Simulation summary

Calculations on 2H-CrSe₂ with r2SCAN+rVV10 yield a vibrational entropy at 50 K of 8.1 J/(mol K), a vibrational entropy at 100 K of 29.1 J/(mol K), a vibrational entropy at 200 K of 66.6 J/(mol K), a vibrational entropy at 298 K of 93.0 J/(mol K), a vibrational entropy at 600 K of 143.4 J/(mol K) and a vibrational entropy at 1000 K of 180.9 J/(mol K).
Calculations on PdSn with 1/12 substitution of Sn atoms by Zn with r2SCAN yield a volume change relative to the constituent elements of -7.71 %, an enthalpy of formation of -0.5597 eV/atom and a ΔE vs. competing phases of 0.0176 eV/atom.
With r2SCAN, we obtain for TiCuAl₂ (P4/mmm) a lowest zone-centre optic mode frequency (negative when imaginary) of 171.6 1/cm, an average linear CTE at 300 K of 11.12 ppm/K, a Grüneisen γ(300 K) of 1.632, a molar heat capacity at constant pressure and 300 K of 91.44 J/(mol K) and an entropy at 298.15 K of 101.40 J/(mol K).
Calculations on Zr₄MoAu₃ (P4/mmm) with r2SCAN yield an energy above the convex hull of 53 meV per atom, a cohesive energy of the solid of 5.26 eV/atom, an electronic density of states at the Fermi level N(EF) of 0.85 per eV per atom, an unrenormalised electronic heat capacity coefficient of 16.00 mJ/(mol K²), a D_calc of 11.12 g/cm^3 and a spin-orbit-corrected formation energy per atom of -0.456 eV/atom.